r²SCAN predicts that orthorhombic KGeH3 (Pnma, #62) has a volume of the unit cell (Z = 4) of 331.0 Å³.
BEEF-vdW gives cubic Ti3Ru (Fm-3m, #225) a unit cell volume of 252.3 Å³ and a number of atoms in the cell of 16.
LDA predicts that NaCl-type BaS has a unit-cell volume (8 atoms) of 248.3 Å³.
PET-OMat-S (machine-learned potential) predicts that trigonal LuCuNI (P3m1, #156) has a cell volume V of 80.60 Å³ and a number of atoms in the cell of 4.
PET-OMAD-S+D3(BJ) (machine-learned potential) predicts that ferroelectric LiNbO3 (R3c, #161) has a cell volume V (hexagonal axes, Z = 6) of 306.9 Å³.
r2SCAN+SOC gives Ru3ZnSiGe (I4/mmm) a unit cell volume (Z = 4) of 314.8 Å³ and a volume per atom of 13.12 Å³.
r²SCAN predicts that monoclinic Li2SrBr4 (C2/m, #12) has a unit-cell volume of 434.6 Å³ and a number of atoms in the cell of 14.
rigid-ion Morse (force field) predicts that monoclinic SrCa2Mg3O6 (C2/m, #12) has a volume of the conventional unit cell (Z = 2) of 293.8 Å³.
HSE06 gives monoclinic Cu2GeS3 a unit-cell volume (24 atoms) of 447.4 Å³.
r²SCAN gives hexagonal CeIr2B (P6222, #180) a unit-cell volume of 194.0 Å³ and a number of formula units Z of 3.
r²SCAN gives rhombohedral CdHgBe5S7 (R3m, #160) a unit cell volume (hexagonal axes) of 722.8 Å³ and a number of formula units Z of 3.
r²SCAN gives Fe53As (R32) a conventional cell volume (hexagonal axes) of 1984 Å³ and a number of formula units Z of 3.
r2SCANh gives CsOs2O6 (Fd-3m) a unit cell volume (Z = 8) of 1041 Å³ and a volume per atom of 14.46 Å³.
r²SCAN predicts that tetragonal In3GaSb4 (P-4m2, #115) has a unit cell volume of 269.0 Å³, a number of atoms in the cell of 8 and a volume per atom of 33.62 Å³.
HSE06+D3(BJ) gives monoclinic YLu2F3Br6 (C2/m, #12) a cell volume V of 647.3 Å³, a number of atoms in the cell of 24 and a volume per atom of 26.97 Å³.
r²SCAN predicts that trigonal Li3IBr2 (P-3m1, #164) has a volume of the conventional unit cell of 137.0 Å³ and a number of formula units Z of 1.
rev-vdW-DF2 predicts that monoclinic Sb4As2TeS3 (Cm, #8) has a conventional cell volume of 518.7 Å³ and a number of formula units Z of 2.
GGA-PBEsol gives tetragonal Mn5Te4 (I4/m, #87) a conventional cell volume (18 atoms) of 330.6 Å³.
GGA-PBEsol gives tetragonal CuSnAs2 (I-42d, #122) a unit cell volume (Z = 4) of 375.4 Å³.
BLYP gives TaPt3 (P21/m) a unit-cell volume (16 atoms) of 267.7 Å³.
r2SCAN+U predicts that rhombohedral FeSiP3O11 (R-3c, #167) has a conventional cell volume (hexagonal axes, Z = 12) of 2356 Å³ and a volume per atom of 12.27 Å³.
MEAM (force field) predicts that orthorhombic Mn3FeCo4 (Pmmm, #47) has a unit-cell volume of 91.55 Å³, a number of formula units Z of 1 and a volume per atom of 11.44 Å³.
HSE06 predicts that monoclinic H4B2O4 (P21/c, #14) has a unit-cell volume of 450.0 Å³, a number of atoms in the cell of 40 and a volume per atom of 11.25 Å³.
GGA-PBEsol predicts that tetragonal LiCuAl2S4 (I-4, #82) has a unit-cell volume of 301.2 Å³, a number of atoms in the cell of 16 and a volume per atom of 18.82 Å³.
r2SCAN+U gives monoclinic Ra2Cu(PO4)2 (C2/m, #12) a unit cell volume (Z = 2) of 442.0 Å³.
r²SCAN gives orthorhombic Sc2HfCo2 (Cmmm, #65) a cell volume V (10 atoms) of 183.4 Å³ and a volume per atom of 18.34 Å³.
GGA-PBEsol predicts that tetragonal TiWCr2N2 (P4mm, #99) has a unit cell volume of 61.42 Å³ and a number of atoms in the cell of 6.
r²SCAN gives CsRbIn2O3 (P213) a cell volume V (Z = 4) of 617.7 Å³.
r²SCAN gives Cs2S2O7 (C2) a volume of the conventional unit cell (Z = 2) of 436.7 Å³.
r2SCAN+rVV10 predicts that monoclinic BaSiAs2 (C2/c, #15) has a volume of the conventional unit cell (64 atoms) of 1726 Å³ and a volume per atom of 26.97 Å³.
HSE06 gives tetragonal Ti3Co2Cu (P4/mmm, #123) a volume of the conventional unit cell of 79.39 Å³ and a number of atoms in the cell of 6.
SevenNet-0+D3(BJ) (machine-learned potential) gives triclinic Sc4AlIn3O12 (P-1, #2) a unit cell volume of 228.0 Å³ and a number of atoms in the cell of 20.